YAl₇N₈ (Cm, monoclinic), manganese dopant on an yttrium site | r2SCAN with HSE06 band edges (remark: Its formation energy is below zero at every Fermi level, so either the crystal takes up this defect in bulk, or a competing phase that would limit it isn't listed) | trap level Et − Ev (2+/+) 1.27 eV | trap depth Ec − Et (2+/+) 3.26 eV
Ag₂ScInO₄ (P3̄m1, trigonal), strontium dopant on a silver site | DFT-HSE06 | trap level Et − Ev (+/0) 2.13 eV | trap depth Ec − Et (+/0) 0.05 eV
HfTiO₄ (P2/c, monoclinic), oxygen vacancy, Wyckoff position 4g (0.24, 0.08, 0.59) | r2SCAN with HSE06 band edges (remark: further charges may be stable) | trap level Et − Ev (2+/+) 3.73 eV | trap depth Ec − Et (2+/+) 1.09 eV | trap level Et − Ev (+/0) 4.04 eV | trap depth Ec − Et (+/0) 0.79 eV
YInO3 (P63cm), F on O's site, site 6c at 0.31 0 0.1 | DFT-HSE06 | trap level Et − Ev (+/0) 3.56 eV | trap depth Ec − Et (+/0) 0.03 eV
CaAgBi (P6₃mc, hexagonal), antisite calcium on the silver sublattice | r2SCAN+rVV10 with HSE06 band edges | trap level Et − Ev (+/0) 0.12 eV | trap depth Ec − Et (+/0) 0.00 eV
InGeS₃ (P3̄1m, trigonal), phosphorus dopant on a sulfur site | r2SCAN+rVV10 with HSE06 band edges | trap level Et − Ev (0/−) 0.83 eV | trap depth Ec − Et (0/−) 1.08 eV
Sr₂TiO₃F₂ (P4/nmm, tetragonal), nitrogen dopant on an oxygen site, crystallographic site 4f, (x, y, z) = (0.75, 0.25, 0.29) | DFT-HSE06 | trap level Et − Ev (0/−) 1.86 eV | trap depth Ec − Et (0/−) 2.10 eV
Li₂GeO₃ (Cmc2₁, orthorhombic), carbon dopant on an oxygen site, Wyckoff position 4a (0, 0.37, 0.86) | r2SCAN with HSE06 band edges (remark: further charges may be stable) | trap level Et − Ev (4+/0) 2.03 eV | trap depth Ec − Et (4+/0) 3.64 eV | trap level Et − Ev (0/−) 3.02 eV | trap depth Ec − Et (0/−) 2.65 eV | trap level Et − Ev (−/2−) 4.97 eV
Tb₃CuSiSe₇ (P6₃, hexagonal), magnesium dopant on a terbium site | r2SCAN with HSE06 band edges (remark: further charges may be stable; 4f levels left out) | trap level Et − Ev (0/−) 0.43 eV | trap depth Ec − Et (0/−) 1.92 eV
InGa₃N₄ (Cm, monoclinic), nitrogen vacancy, Wyckoff position 2a (0.43, 0, 0.74) | r2SCAN with HSE06 band edges (remark: further charges may be stable) | trap level Et − Ev (+/0) 2.16 eV | trap depth Ec − Et (+/0) 0.02 eV
alpha-Al2O3 (R-3c), C on Al's site next to C on Al's site | DFT-r2SCAN (remark: C_Al–C_Al(-4) may not be converged) | trap level Et − Ev (2−/4−) 5.19 eV
ZnAlON (Pmc2₁, orthorhombic), antisite oxygen on the nitrogen sublattice | DFT-HSE06 | trap level Et − Ev (+/0) 3.40 eV | trap depth Ec − Et (+/0) 0.05 eV
Bi₂W₂O₉ (Pbcn, orthorhombic), antisite bismuth on the tungsten sublattice | r2SCAN with HSE06 band edges | trap level Et − Ev (0/−) 0.70 eV | trap depth Ec − Et (0/−) 2.87 eV
YAlTeO₆ (P3̄1c, trigonal), antisite aluminum on the tellurium sublattice | r2SCAN with HSE06 band edges (remark: further charges may be stable) | trap level Et − Ev (2−/3−) 2.93 eV | trap depth Ec − Et (2−/3−) 2.71 eV
Bi2Mg4O9 (P-3c1), Sn on Bi's site | DFT-HSE06 (remark: further charges may be stable) | trap level Et − Ev (0/−) 0.97 eV | trap depth Ec − Et (0/−) 1.87 eV
BaZnSnS₄ (Fdd2, orthorhombic), barium vacancy, Wyckoff position 8a (0, 0, 0.5) | r2SCAN+rVV10 with HSE06 band edges (remark: further charges may be stable) | trap level Et − Ev (0/2−) 1.14 eV | trap depth Ec − Et (0/2−) 2.27 eV
Ba₄SeS₃ (Cmmm, orthorhombic), antisite sulfur on the selenium sublattice | r2SCAN+rVV10 with HSE06 band edges (remark: Its formation energy is below zero at every Fermi level, so either the crystal takes up this defect in bulk, or a competing phase that would limit it isn't listed) | trap level Et − Ev (+/0) 0.10 eV | trap depth Ec − Et (+/0) 2.89 eV
Al2MoO6 (P42/mnm), Mg on Al's site | DFT-HSE06 (remark: further charges may be stable) | trap level Et − Ev (0/−) 0.35 eV | trap depth Ec − Et (0/−) 1.86 eV
wurtzite-kesterite Ag₂ZnSiS₄, aluminum dopant on a zinc site | DFT-HSE06 (remark: further charges may be stable) | trap level Et − Ev (+/−) 2.81 eV | trap depth Ec − Et (+/−) 0.14 eV
hydrogenated amorphous silicon, with 10% H, electrons trapped by the film itself, site-averaged | DFT-r2SCAN (remark: the same calculation in HSE06 failed its lab check in oxides; a learned potential made the glass) | trap level Et − Ev (0/−) 0.91 eV
alpha-quartz SiO2 (P3221), Hf on Si's site next to N on O's site | DFT-HSE06 | trap level Et − Ev (2+/+) 1.40 eV | trap depth Ec − Et (2+/+) 6.38 eV | trap level Et − Ev (+/0) 1.74 eV | trap depth Ec − Et (+/0) 6.04 eV | trap level Et − Ev (0/−) 3.71 eV | trap depth Ec − Et (0/−) 4.07 eV
C₁₇H₁₇NO₄Zn (C2, monoclinic), carbon vacancy, multiplicity 4, Wyckoff letter c, fractional position 0.02, 0.75, 0.28 | DD-RSH-CAM | trap level Et − Ev (0/2−) 6.30 eV | trap depth Ec − Et (0/2−) 0.68 eV
wurtzite-derived Mg₂SbN₃, carbon dopant on a nitrogen site, Wyckoff position 4a (0, 0.35, 0.88) | r2SCAN with HSE06 band edges (remark: further charges may be stable) | trap level Et − Ev (0/−) 1.45 eV | trap depth Ec − Et (0/−) 1.25 eV
GaAlTe₃ (Cc, monoclinic), hydrogen interstitial | DD-RSH-CAM | trap level Et − Ev (+/−) 0.87 eV | trap depth Ec − Et (+/−) 0.73 eV
KNaSmTaO₅ (P4/nmm, tetragonal), erbium dopant on a sodium site | DFT-HSE06 (remark: further charges may be stable; 4f levels left out) | trap level Et − Ev (2+/+) 4.26 eV | trap depth Ec − Et (2+/+) 0.82 eV | trap level Et − Ev (+/0) 4.61 eV | trap depth Ec − Et (+/0) 0.46 eV
Cd₂TeSe (P4̄m2, tetragonal), lithium dopant on a cadmium site | DD-RSH-CAM | trap level Et − Ev (+/0) 0.04 eV | trap depth Ec − Et (+/0) 1.73 eV | trap level Et − Ev (0/−) 0.06 eV | trap depth Ec − Et (0/−) 1.70 eV
CaSnO₃ (Pnma, orthorhombic), antimony dopant on a tin site | DD-RSH-CAM (remark: further charges may be stable) | trap level Et − Ev (+/0) 5.47 eV | trap depth Ec − Et (+/0) 0.02 eV
sulvanite Cu₃VS₄ (P4̄3m, cubic), molybdenum dopant on a vanadium site | DD-RSH-CAM (remark: further charges may be stable) | trap level Et − Ev (+/0) 1.21 eV | trap depth Ec − Et (+/0) 1.46 eV | trap level Et − Ev (0/2−) 2.20 eV | trap depth Ec − Et (0/2−) 0.46 eV
Ag2TiF6 (P42/mnm), F vacancy, site 4f at 0.25 0.25 0 | DD-RSH-CAM | trap level Et − Ev (+/0) 5.35 eV | trap level Et − Ev (0/−) 5.60 eV | trap depth Ec − Et (0/−) 1.93 eV
Hf₇TiO₁₆ (P1, triclinic), titanium self-interstitial | DFT-HSE06 | trap level Et − Ev (4+/3+) 2.79 eV | trap depth Ec − Et (4+/3+) 1.96 eV
Ge(SeO₃)₂ (P2₁/c, monoclinic), oxygen self-interstitial | r2SCAN with HSE06 band edges (remark: further charges may be stable) | trap level Et − Ev (+/0) 0.46 eV | trap depth Ec − Et (+/0) 5.37 eV | trap level Et − Ev (0/2−) 3.86 eV | trap depth Ec − Et (0/2−) 1.97 eV
Cu2BeSiTe4 (I-42m), Ni on Cu's site | DD-RSH-CAM | trap level Et − Ev (+/0) 0.54 eV | trap depth Ec − Et (+/0) 0.40 eV